First-principles data

With DFT-r2SCAN, we obtain for GaAu8Y2 (space group Immm) a n(Ga 4p) per atom summed over filled states of 2.5 and an occupied Ga 4p band centre relative to E_F of -4.15 eV.

Calculations on Ba3Pd4Ag2 (space group C2/m) with DFT-r2SCAN yield a principal EFG component V_zz at the Ag site of 11.7 ×10²¹ V/m² and a η of the EFG at Ag of 0.03.

With r²SCAN+U, we obtain for quadruple perovskite Cr4Cu3CaO12 a rigidity modulus of 117 GPa, an elastic modulus of 299 GPa, a Poisson ratio of 0.28, a ρ of 5.52 g/cm^3, an inverse volume compressibility of 224 GPa and a universal anisotropic index of 0.02.

With DFT-HSE06, we obtain for Al3Cr2 (space group P4_132) a theoretical VBM–CBM gap of 0.00 eV.

With DFT-r2SCAN, we obtain for BaLa4Ag5 (space group P4/mmm) a barium 5d density of states at the Fermi energy per eV per barium atom of 0.94, a lanthanum 5d density of states at the Fermi energy per eV per lanthanum atom of 1.08, a lanthanum 4f density of states at the Fermi energy per eV per lanthanum atom of 0.13 and a silver 4d density of states at the Fermi energy per eV per silver atom of 0.062.

With DFT-r2SCAN, we obtain for Al16Rh7Sc6 (space group Fm-3m) a bulk modulus B of 139 GPa.

Calculations on a rhombohedral MgCN2 (11-20)/orthorhombic RuP2 (010) stack with r²SCAN+rVV10 yield a work of separation W_sep of 0.87 J m-2, a minimum atom–atom distance between film and substrate of 1.75 angstrom and an interface dipole Δ of -1.49 eV.

With r²SCAN+rVV10, we obtain for C17H12I2N2O2 (space group C2) an E_hull of 302 meV/atom, a cohesive energy E_c of 5.12 eV per atom, a ρ of 2.27 g/cm^3 and a heat of formation with spin-orbit effects included of -0.051 eV per atom.

With r²SCAN+U+rVV10, we obtain for FeCO7S (space group P-1) an exfoliation energy per unit area of 19.1 meV/Å^2, a layer exfoliation energy (ΔE_exf) of 30 meV/atom, an ionization potential (IP) of the isolated layer of 9.18 eV and an electron affinity (EA) of a single layer of 7.61 eV.

Calculations on Au7Nb (space group Fm-3m) with DFT-r2SCAN (remark: doubtful: a missing or small moment may come from starting with too little spin, or none) yield an electronic density of states near the Fermi level (within about 0.2 eV) of 1.037 states/eV per atom.

Calculations on the (001) surface plane of Hf2Sb (space group I4/mmm) (film thickness 9.4 Å) with DFT (LDA) yield an electronic density of states near the Fermi level (within about 0.2 eV) of 1.464 states/eV per atom.

With vdW-DF3-opt2, we obtain for Y2AsN (space group P4/mmm) (at 2.5 GPa) a volume per atom of 19.2 Å³/atom.

With r²SCAN+U, we obtain for Li4MnV3P4O16 (space group Pm) a net spin moment of 0.07 μ_B/atom.

Calculations on Nb5TaS6 (space group P-31m) (ε_biax = +2% in the (0001) plane) with MACE-MPA-0 (machine-learned potential) (remark: without LO-TO splitting) yield a highest phonon wavenumber at q = 0 (without LO–TO splitting) of 371 1/cm.

With DFT-HSE06, we obtain for KYCu2O4 (space group P4/mmm) a theoretical direct band gap of 3.11 eV.

Calculations on MnBO3 (space group P21/m) with r²SCAN+U yield a volume per atom of 9.5 Å³/atom.

With DFT-r2SCAN, we obtain for NbBa3NaO6 (space group R-3c) (evaluated at temperature T = 600 K) a cutoff frequency for 50% of the phonon heat transport of 45 1/cm and a cutoff frequency for 90% of the phonon heat transport of 153 1/cm.

With DFT-r2SCAN, we obtain for a vacant yttrium site in cubic Y2O3 (space group Ia-3) (remark: the host may rearrange around v_Y(+2); the host may rearrange around v_Y(+1); a lower state of v_Y(+2) may be missing) a double donor level (+1/+2) above E_v of -0.08 eV.

Calculations on delafossite InCuO2 (space group R-3m) with DFT-r2SCAN yield a square root of the c-axis mean-square displacement (MSD) of Cu at 298 K of 0.070 angstrom, a Cu RMS displacement ⊥ c at 298 K of 0.129 angstrom, a square root of the c-axis mean-square displacement (MSD) of In at 298 K of 0.090 angstrom, an In RMS displacement ⊥ c at 298 K of 0.067 angstrom, a square root of the c-axis mean-square displacement (MSD) of O at 298 K of 0.074 angstrom and an O RMS displacement ⊥ c at 298 K of 0.085 angstrom.

With r²SCAN+rVV10, we obtain for P63/mmc Ho(0001) on Cmm2 V2MoO8(010) a minimum atom–atom distance between film and substrate of 2.17 angstrom and an interface dipole Δ of -2.74 eV.

With DFT-r2SCAN, we obtain for Ag2MgBa (space group R-3m) a principal EFG component V_zz at the Ba site of -7.16 ×10²¹ V/m², a η of the EFG at Ba of 0.00, a magnitude of e²qQ/h at the Ba site of 40.9 MHz, a highest Ba NQR frequency of 20.4 MHz, a principal EFG component V_zz at the Mg site of 2.42 ×10²¹ V/m² and a η of the EFG at Mg of 0.00.

With DFT-HSE06, we obtain for V4Mn2Ba3O14F2 (space group C2/m) a size of the largest magnetic moment inside any manganese atomic sphere of 4.25 μB.

With DFT-r2SCAN, we obtain for SnAl4Au3Sr2 (space group P-4m2) a bare intraband plasma frequency ħω_p of 4.94 eV, a lowest bare plasma energy over all polarisations of 3.65 eV, an energy of the lowest-lying plasmon of 12.48 eV, a plasmonic figure of merit −ε′/ε″ at 633 nm of 0.44, an α_s (opaque sample) of 37 % and a visible transmittance T_vis at a film thickness of 10 nm of 30 %.

With r²SCANh, we obtain for rock-salt NaH a theoretical direct band gap of 5.93 eV.

Calculations on electrons in CoO2H (space group R-3m) with HSE06+SOC yield a Seebeck coefficient at 300 K and a carrier concentration of 1e+18 cm⁻³ of -673 μV/K, a Seebeck coefficient at 300 K and a carrier concentration of 1e+19 cm⁻³ of -475 μV/K, a Seebeck coefficient at 300 K and a carrier concentration of 1e+20 cm⁻³ of -280 μV/K and a Seebeck coefficient at 300 K and a carrier concentration of 1e+21 cm⁻³ of -112 μV/K.

With DFT-r2SCAN, we obtain for Ni6Sc5Y (space group Cmmm) a Re(ε) at 633 nm of -1.0 and an optical dielectric constant (imaginary part, 633 nm) of 7.3.

With r²SCAN with HSE06 band edges, we obtain for Zr on Y's site in T-YTaO4 (space group I41/a) a luminescence band width at 300 K for capture of a hole by the defect with charge -3 of 0.59 eV.

With r²SCAN+rVV10, we obtain for VAlTe2O8 (space group P2_1/c) a n(Al 3p) per atom summed over filled states of 0.7, an occupied Al 3p band centre relative to the VBM of -4.15 eV, a n(V 3d) per atom summed over filled states of 2.9, an occupied V 3d band centre relative to the VBM of -3.37 eV, a n(Te 5s) per atom summed over filled states of 1.4 and an occupied Te 5s band centre relative to the VBM of -7.95 eV.

With GW (G₀W₀@r²SCAN), we obtain for Ca2AsH (space group P4/nmm) a theoretical minimum direct band gap of 2.665 eV.

With DFT-r2SCAN, we obtain for NpCe5N6 (space group C2/m) a shortest Np–N bond length of 2.45 angstrom and a shortest Ce–N bond length of 2.52 angstrom.

Calculations on an indium dopant on a cadmium site in CdCu2GeSe2S2 (space group Fmm2) with r²SCAN with HSE06 band edges yield a donor level (0/+1) above E_v of 1.21 eV and a donor level (0/+1) below E_c of 0.01 eV.

With DFT-r2SCAN, we obtain for AuNa5O2Se (space group P4/mmm) a rigidity modulus of 17.2 GPa, an elastic modulus of 45.1 GPa, a Poisson ratio of 0.31, a ρ of 3.92 g/cm^3, an inverse volume compressibility of 38.2 GPa and a universal anisotropic index of 1.8.